At the BEEF-vdW, on RPBE's structures level, the monoclinic Cu₆Au₃Si (001) surface in C2/m, #12 (slab: large) shows an adsorption energy of H by BEEF-vdW of 0.25 eV, an adsorption energy of O by BEEF-vdW of 1.75 eV and an adsorption energy of H less that of O by BEEF-vdW of -1.50 eV.